First-principles data

## ScZnIn [F-43m]
optB88-vdW results
volume of the conventional unit cell (12 atoms): 256.8 Å³

## zinc-blende AlP
PET-OMat-S (machine-learned potential) results
volume of the conventional unit cell: 167.1 Å³
number of atoms in the cell: 8

## Ti2W4Al2C5 [R3m]
DFT (r2SCAN) results
volume of the conventional unit cell (hexagonal axes): 452.4 Å³
number of formula units Z: 3

## Tl3PS4 [Pnma]
vdW-DF-cx results
volume of the conventional unit cell: 833.6 Å³
number of formula units Z: 4

## GaHg2AgO4 [I-42m]
DFT (PBEsol) results
volume of the conventional unit cell (Z = 2): 245.4 Å³

## Ir2Si [P2/m]
DFT (r2SCAN) results
volume of the conventional unit cell: 81.00 Å³
number of formula units Z: 2

## HfZrO4 [P21/c]
DFT (PBE) results
volume of the conventional unit cell: 154.5 Å³
number of atoms in the cell: 12

## Na2PtO6H6 [R-3]
r2SCAN+rVV10 results
volume of the conventional unit cell (hexagonal axes, 45 atoms): 393.3 Å³

## Pd2ScGe [Fm-3m]
DFT (PBEsol) results
volume of the conventional unit cell: 250.6 Å³
number of atoms in the cell: 16

## Rb2PtO2 [Immm]
DFT (r2SCAN) results
volume of the conventional unit cell: 181.8 Å³
number of atoms in the cell: 10
volume per atom: 18.18 Å³

## W2GeP [P4mm]
DFT (r2SCAN) results
volume of the conventional unit cell (4 atoms): 58.11 Å³
volume per atom: 14.53 Å³

## Hf2ZrWO8 [P-4m2]
DFT (PBE) results
volume of the conventional unit cell (12 atoms): 131.2 Å³